Yb-Au compound Yb2Au (Pnma); DFT-r2SCAN; unit cell volume: 318.2 Å³; number of atoms in the cell: 12
Ge2BiSbTe5 (Cm); DFT-r2SCAN; conventional cell volume (Z = 2): 588.6 Å³; volume per atom: 32.70 Å³
zirconium niobium carbide (ZrNb3C4) (Pmmm); DFT-r2SCAN; volume of the unit cell: 93.25 Å³; number of atoms in the cell: 8
PbTiO2Se (Pmm2); rev-vdW-DF2; cell volume: 89.99 Å³; number of atoms in the cell: 5; volume per atom: 18.00 Å³
Pr-Cu-Ga compound Pr2CuGa7 (P4mm); DFT-r2SCAN; conventional cell volume (Z = 1): 192.8 Å³; volume per atom: 19.28 Å³
Co2TaSi2 (I4/mmm); DFT-r2SCAN; cell volume V: 124.5 Å³; number of atoms in the cell: 10
Al7PAs2Sb4 (R3m); PET-OMAD-S (machine-learned potential); conventional cell volume (hexagonal axes, 42 atoms): 1089 Å³; volume per atom: 25.94 Å³
aluminum indium oxide (AlInO3) (R32); DFT-PBE; volume of the conventional unit cell (hexagonal axes, Z = 6): 330.2 Å³
GeSc2Se2Te2 (I-4m2); revPBE; cell volume V: 387.2 Å³; number of formula units Z: 2; volume per atom: 27.66 Å³
TiGeSi2N4O2 (P1); DFT-PBEsol; volume of the conventional unit cell (Z = 1): 136.1 Å³
TaCo2Ru (P4/mmm); DFT-PBEsol; unit-cell volume: 50.13 Å³; number of formula units Z: 1
magnesium orthosilicate (Mg2SiO4) (Fd-3m); DFT-r2SCAN; unit cell volume: 524.2 Å³; number of atoms in the cell: 56; volume per atom: 9.360 Å³
Sr-Au-Zn compound Sr2Au6Zn3 (R-3c); DFT-r2SCAN; unit cell volume (hexagonal axes, 66 atoms): 1352 Å³
NaAlSnPbO6 (R3); mBEEF; conventional cell volume (hexagonal axes): 353.9 Å³; number of atoms in the cell: 30
Er3CuGeS7 (P63); r2SCAN+rVV10; cell volume: 471.4 Å³; number of atoms in the cell: 24
vanadium technetium oxide (V2Tc2O9) (C2/m); r2SCAN+U; cell volume V: 347.6 Å³; number of atoms in the cell: 26
barium strontium hafnium oxide (BaSrHf2O6) (P4/mmm); PET-OMAD-S+D3(BJ) (machine-learned potential); volume of the unit cell: 137.9 Å³; number of formula units Z: 1
titanium niobium tin arsenide (TiNbSn2As2) (P4mm); HISS; volume of the unit cell (Z = 1): 116.1 Å³
Ba-Ca-Mg compound BaCa4Mg (P4/mmm); MACE-MPA-0 (machine-learned potential); volume of the unit cell: 250.1 Å³; number of atoms in the cell: 6
calcium plumbate (Ca2PbO4) (I4/mmm); DFT-r2SCAN; unit cell volume (14 atoms): 212.5 Å³
Cd3HgZn4S8 (R3m); DFT-PBEsol; volume of the conventional unit cell (hexagonal axes): 1056 Å³; number of formula units Z: 3
Ag-Ga-Al compound AgGa6Al (P-1); DFT-r2SCAN; unit-cell volume: 149.3 Å³; number of atoms in the cell: 8
titanium hydride (TiH2) (R-3m); vdW-DF3-opt2; unit cell volume (hexagonal axes): 63.81 Å³; number of atoms in the cell: 9; volume per atom: 7.090 Å³
calcium carbonate (CaCO3) (P-1); DFT-r2SCAN; unit cell volume (Z = 2): 119.9 Å³
cesium lithium zinc telluride (CsLiZn2Te3) (P42/mmc); r2SCAN+rVV10; cell volume (14 atoms): 438.8 Å³
monoclinic gallium(III) selenide; revPBE; unit-cell volume (20 atoms): 549.4 Å³
neodymium tantalate (NdTaO4) (P2); DFT-r2SCAN; unit cell volume: 249.5 Å³; number of formula units Z: 3
lithium zinc germanide (Li6ZnGe2) (P3m1); DFT-r2SCAN; volume of the unit cell: 132.3 Å³; number of atoms in the cell: 9
Ru-Ni-Cu compound RuNi2Cu2 (I4/mmm); PET-OMat-S (machine-learned potential); unit-cell volume (Z = 2): 119.0 Å³; volume per atom: 11.90 Å³
Hf-Mn-Zn compound HfMn4Zn (F-43m); DFT-HSE06; cell volume: 303.5 Å³; number of formula units Z: 4
germanium-I; DFT (LDA); volume of the unit cell (8 atoms): 177.7 Å³
Nd2BC (C2/m); vdW-DF3-opt2; cell volume (16 atoms): 338.2 Å³